Simulation summary

Ca$_4$RhAu$_2$ in #166 was studied in DFT (r2SCAN), where its average volume of calcium atoms by Bader partitioning equals 15.2 Å^3, its average volume of rhodium atoms by Bader partitioning equals 30.3 Å^3 and its average volume of gold atoms by Bader partitioning equals 43.2 Å^3.
MgIn2Ga3 in C2/c was studied in DFT (r2SCAN), where its average volume of magnesium atoms by Bader partitioning equals 7.4 Å^3, its average volume of indium atoms by Bader partitioning equals 26.0 Å^3 and its average volume of gallium atoms by Bader partitioning equals 22.7 Å^3.
AsN in #12 was studied in r²SCAN+rVV10, where its average volume of arsenic atoms by Bader partitioning equals 27.7 Å^3 and its average volume of nitrogen atoms by Bader partitioning equals 18.5 Å^3.
Sc3CoSn in P63/mmc was studied in DFT (r2SCAN), where its average volume of scandium atoms by Bader partitioning equals 13.3 Å^3, its average volume of cobalt atoms by Bader partitioning equals 21.3 Å^3 and its average volume of tin atoms by Bader partitioning equals 43.3 Å^3.
Ba$_2$SrBi$_6$Ta$_6$O$_{27}$ in #71 was studied in DFT (r2SCAN), where its average volume of barium atoms by Bader partitioning equals 19.9 Å^3, its average volume of strontium atoms by Bader partitioning equals 15.2 Å^3, its average volume of bismuth atoms by Bader partitioning equals 19.0 Å^3, its average volume of tantalum atoms by Bader partitioning equals 9.0 Å^3 and its average volume of oxygen atoms by Bader partitioning equals 13.0 Å^3.
MoPtSi in #62 was studied in DFT (r2SCAN), where its average volume of molybdenum atoms by Bader partitioning equals 14.4 Å^3, its average volume of platinum atoms by Bader partitioning equals 19.0 Å^3 and its average volume of silicon atoms by Bader partitioning equals 9.9 Å^3.
Within r²SCAN+U+rVV10, MgV$_2$Br$_6$ in #12 is found to have an average volume of magnesium atoms by Bader partitioning of 5.8 Å^3, an average volume of vanadium atoms by Bader partitioning of 12.1 Å^3 and an average volume of bromine atoms by Bader partitioning of 33.8 Å^3.
Within DFT (r2SCAN), Y$_5$O$_4$(SeO$_3$)$_2$Br$_3$ in #12 is found to have an average volume of yttrium atoms by Bader partitioning of 12.9 Å^3, an average volume of selenium atoms by Bader partitioning of 14.6 Å^3, an average volume of bromine atoms by Bader partitioning of 34.8 Å^3 and an average volume of oxygen atoms by Bader partitioning of 13.7 Å^3.
Within r²SCAN+U, NaPuF$_4$ in #123 is found to have an average volume of sodium atoms by Bader partitioning of 8.3 Å^3, an average volume of plutonium atoms by Bader partitioning of 17.8 Å^3 and an average volume of fluorine atoms by Bader partitioning of 15.0 Å^3.
BaLa$_4$Cr$_4$TiO$_{15}$ in #15 was studied in r²SCAN+U, where its average volume of barium atoms by Bader partitioning equals 19.9 Å^3, its average volume of lanthanum atoms by Bader partitioning equals 17.4 Å^3, its average volume of chromium atoms by Bader partitioning equals 7.3 Å^3, its average volume of titanium atoms by Bader partitioning equals 6.7 Å^3 and its average volume of oxygen atoms by Bader partitioning equals 11.5 Å^3.
Within DFT (r2SCAN), Y$_3$RhPt$_2$In$_2$Ge in #38 is found to have an average volume of yttrium atoms by Bader partitioning of 14.9 Å^3, an average volume of rhodium atoms by Bader partitioning of 21.6 Å^3, an average volume of platinum atoms by Bader partitioning of 28.0 Å^3, an average volume of indium atoms by Bader partitioning of 22.4 Å^3 and an average volume of germanium atoms by Bader partitioning of 19.4 Å^3.
Within DFT (r2SCAN), double perovskite Ba$_2$ZnUO$_6$ is found to have an average volume of barium atoms by Bader partitioning of 22.6 Å^3, an average volume of zinc atoms by Bader partitioning of 8.8 Å^3, an average volume of uranium atoms by Bader partitioning of 13.5 Å^3 and an average volume of oxygen atoms by Bader partitioning of 13.4 Å^3.